Calculated properties

According to r2SCAN+U, NaIn2PuBr6 in R3 has a formation energy relative to the convex hull of 13 meV per atom and a crystallographic density Dx of 4.51 g/cm^3. At the r²SCAN level, tetragonal distrontium rhodate (Sr2RhO4) in I41/acd (remark: may be too low, without LO-TO splitting) shows a largest phonon frequency in the Brillouin zone of 659 cm-1. According to r²SCAN, Ta6Zn7 in R-3m has a reflectance at 450 nm of 49 %, a reflectance at 550 nm of 53 %, a reflectance at 633 nm of 57 % and a reflectance at 650 nm of 57 %. At the r2SCAN+rVV10 level, monoclinic C14H11ClN2O4S in P21 shows a calculated bandgap energy of 3.60 eV. According to r²SCAN, TlOsO4 in I41/a has a mean Tl Bader volume of 28.2 Å^3, a mean Os Bader volume of 12.7 Å^3 and a mean O Bader volume of 16.8 Å^3. At the r2SCAN+rVV10 level, a film of Pnma LaCrO3(100) on P31c Si3N4(10-10) shows an ideal work of separation (W_sep) of 3.81 J/m^2, a shortest nearest-neighbour distance across the interface of 1.66 Å and an interfacial dipole shift of -3.41 eV. According to r2SCAN+U, CuFeAlO4 in P4122 has a formation energy relative to the convex hull of 70 meV per atom and a crystallographic density Dx of 5.01 g/cm^3. At the HSE06 + spin-orbit coupling level, monoclinic Mg2TiTa2N6 in C2/m shows an undoped Seebeck coefficient along the best-conducting direction at 900 K of -34 uV/K, an intrinsic Seebeck coefficient along the second most conductive axis at 900 K of 146 uV/K and an intrinsic Seebeck coefficient along the least conductive principal axis at 900 K of -469 uV/K.